Calculated properties

[r2SCAN meta-GGA] triclinic Li12Mo5O17 (space group P-1): volume = 9 Å³ per atom
[r2SCAN meta-GGA] trigonal BLaO5Sn (space group P31), (10-10) face: surface energy = 1.0 J/m²
[r2SCAN meta-GGA] Sc4HfTiIn6 (space group I4/mmm), +2.25% biaxial strain in the (001) plane: lattice constant a = 4.531 Å, density = 6.862 g/cm³, mean distance to the nearest neighbour = 3.111 Å, shortest distance from Hf to its first shell of neighbours = 3.077 Å, longest distance from Hf to its first shell of neighbours = 3.204 Å
[r2SCAN meta-GGA] La3Si2O8Cl (space group C2/c): rms displacement along one axis at 298 K (La) = 0.077 Å, rms displacement along one axis at 298 K (Si) = 0.070 Å, rms displacement along one axis at 298 K (O) = 0.092 Å, rms displacement along one axis at 298 K (Cl) = 0.194 Å
[r2SCAN meta-GGA] monoclinic Ag3NpRh2S6 (space group C2/m): mean electron effective mass = 0.70 electron masses
[r2SCAN+rVV10] Bi(0001) deposited on Ti-terminated 211 MAX-type Ti2AlN(0001): work of separation = 1.71 J/m², work of adhesion (at most twice the metal's surface energy) = 0.622 J/m², contact angle = 0 degrees, spacing = 2.42 Å
[r2SCAN meta-GGA] orthorhombic CrGe2Hf2N8Ta (space group P2221): density = 8.84 g/cm³, energy above competing phases = 74 meV/atom, cohesive energy = 5.99 eV/atom
[r2SCAN+rVV10] melt-quenched amorphous In0.62Ga0.38O1.5 (remark: a learned potential made the glass): mean Born charge (Ga) = 2.95 e, mean Born charge (In) = 3.28 e, mean Born charge (O) = -2.09 e
[r2SCAN meta-GGA] monoclinic AlCo3Nb3SbSn (space group Cm): formation energy = -0.4 eV per atom
[MACE-MPA-0 (machine-learned potential)] orthorhombic IrNb2PdSi2 (space group Pmc21), (0 1 0) face, film thickness 22.0 Å: surface energy = 2.3 J/m²
[r2SCAN with HSE06 band edges] monoclinic indium orthoniobate (space group P2/c), Nb-site vacancy (V_Nb) (remark: further charges may be stable): zero phonon line (electron capture at charge -4) = 2.17 eV, relaxation energy (electron capture at charge -4) = 1.26 eV, mean phonon energy (electron capture at charge -4) = 46 meV, lower bound on the Huang Rhys factor (electron capture at charge -4) = 27.5, classical barrier to nonradiative capture (electron capture at charge -4) = 0.17 eV, emission peak if radiative (electron capture at charge -4) = 0.92 eV
[the study of a defect in DD-RSH-CAM (with r2SCAN+rVV10's lattice and size correction)] luzonite-type In0.25Ga0.75As, As-site vacancy (V_As): defect's acceptor level by DD-RSH-CAM, above the valence-band top = 0.86 eV, distance of the anion vacancy's deepest level from a band edge, by DD-RSH-CAM = 0.28 eV, defect's donor level by DD-RSH-CAM, below the conduction-band bottom = 0.28 eV
[r2SCAN+rVV10] monoclinic Br6CsTc (space group C2/m): field gradient Vzz (Cs) = 3.77 ×10²¹ V/m², field gradient's asymmetry (Cs) = 0.39, quadrupole coupling size (Cs) = 0.313 MHz, highest NQR line (Cs) = 0.066 MHz, field gradient Vzz (Tc) = 2.69 ×10²¹ V/m², field gradient's asymmetry (Tc) = 0.69
[r2SCAN meta-GGA] NiAs-type manganese bismuthide: bulk modulus = 49 GPa
[HSE06 hybrid DFT] trigonal Cr3GaTe6 (space group P3m1): calculated band gap = 0.0 eV
[r2SCAN shifted to the HSE06 gap] orthorhombic MgO8Pb2Pu (space group Cmmm): refractive index at 589 nm (along a) = 2.22, refractive index at 589 nm (along b) = 2.20, refractive index at 589 nm (along c) = 2.43